Computed values

Ti-Ni-Rh compound Ti2Ni3Rh3 (Pmmm); r²SCAN; magnetisation 0.21 T; spin polarisation at Fermi level -24 %
ytterbium cobalt phosphide Yb2Co12P7 (P-6); r²SCAN; electrons per atom (filled shells, Yb 5d) 2.5; electrons per atom (filled shells, Yb 4f) 13.6; band centre from the Fermi level (filled shells, Yb 4f) -0.44 eV; electrons per atom (filled shells, Co 3d) 7.9; band centre from the Fermi level (filled shells, Co 3d) -2.32 eV; electrons per atom (filled shells, P 3p) 3.7
amorphous Hf68Al19Si13 oxide; r²SCAN+rVV10 (remark: a learned potential made the glass); density 7.514 g/cm³; Young's modulus 134.906 GPa; mean coordination of the cations 5.662; mean bond length 2.011 Å; formation energy -3.517 eV/atom
Fe-Ga compound Fe4Ga (I4/m), (121) surface, terminated by Fe4Ga over Fe4Ga; r²SCAN; tensile surface stress averaged over directions 1.8 N/m
Sr2MgAu (Amm2); r²SCAN (remark: metallic, and in good metals electrons carry most of the heat); electronic thermal conductivity by Wiedemann Franz at 300 K 25 W/(m K); bulk over shear modulus 2.64; longitudinal sound speed 2.91 km/s; transverse sound speed 1.46 km/s; mean sound speed 1.64 km/s; Debye temperature 151 K; minimum lattice thermal conductivity 0.31 W/(m K)
NiTeSe2 (R-3m); r²SCAN; bulk modulus 70 GPa
NdBiAl2O6 (Imm2), (121) surface; r²SCAN+rVV10; surface energy 1.8 J/m²
francium lithium telluride FrLi3Te2 (C2/m); r²SCAN+rVV10; distance to the next valence band 0.03 eV